According to Boltzmann equation in PET-MAD, on a structure that the potential relaxed and DFT didn't, LiCaN (space group P213) (temperature: 300) has a coherence fraction κ_C/κ_L at 300 K (MLIP, BTE) of 5.83 %, a fractional four-phonon scattering rate Γ_4/Γ_tot of heat-carrying phonons at 300 K from the Boltzmann transport equation (BTE) using an ML interatomic potential of 3.0 %, a phonon mean free path at 50% cumulative lattice thermal conductivity at 300 K (BTE, machine-learning potential) of 26.3 nm, a κ_L along a at 300 K (MLIP, BTE) of 6.13 W/(m K), a MLIP-BTE κ_l ∥ b at 300 K of 6.13 W/(m K) and a lattice thermal conductivity along the c axis at 300 K (BTE, MLIP) of 6.13 W/(m K).
According to Boltzmann equation in PET-MAD, on a structure that the potential relaxed and DFT didn't, NaAgCu2O4 (space group C2/m) (temperature: 300) has a coherence fraction κ_C/κ_L at 300 K (MLIP, BTE) of 2.79 %, a fractional four-phonon scattering rate Γ_4/Γ_tot of heat-carrying phonons at 300 K from the Boltzmann transport equation (BTE) using an ML interatomic potential of 13.9 %, a phonon mean free path at 50% cumulative lattice thermal conductivity at 300 K (BTE, machine-learning potential) of 14.3 nm, a κ_L along a at 300 K (MLIP, BTE) of 2.64 W/(m K), a MLIP-BTE κ_l ∥ b at 300 K of 26.49 W/(m K) and a lattice thermal conductivity along the c axis at 300 K (BTE, MLIP) of 3.13 W/(m K).
At the Boltzmann equation in PET-MAD, on a structure that the potential relaxed and DFT didn't level, NaCdSb (space group Pbca) (temperature: 300) shows a coherence fraction κ_C/κ_L at 300 K (MLIP, BTE) of 19.00 %, a fractional four-phonon scattering rate Γ_4/Γ_tot of heat-carrying phonons at 300 K from the Boltzmann transport equation (BTE) using an ML interatomic potential of 9.0 %, a phonon mean free path at 50% cumulative lattice thermal conductivity at 300 K (BTE, machine-learning potential) of 23.5 nm, a κ_L along a at 300 K (MLIP, BTE) of 0.97 W/(m K), a MLIP-BTE κ_l ∥ b at 300 K of 0.87 W/(m K) and a lattice thermal conductivity along the c axis at 300 K (BTE, MLIP) of 0.85 W/(m K).
At the Boltzmann equation in PET-MAD, on a structure that the potential relaxed and DFT didn't level, CaTiTaVCo2RuSb4 (space group R3m) (temperature: 300) shows a coherence fraction κ_C/κ_L at 300 K (MLIP, BTE) of 2.92 %, a fractional four-phonon scattering rate Γ_4/Γ_tot of heat-carrying phonons at 300 K from the Boltzmann transport equation (BTE) using an ML interatomic potential of 6.1 %, a phonon mean free path at 50% cumulative lattice thermal conductivity at 300 K (BTE, machine-learning potential) of 40.0 nm, a κ_L along a at 300 K (MLIP, BTE) of 6.50 W/(m K), a MLIP-BTE κ_l ∥ b at 300 K of 6.50 W/(m K) and a lattice thermal conductivity along the c axis at 300 K (BTE, MLIP) of 2.20 W/(m K).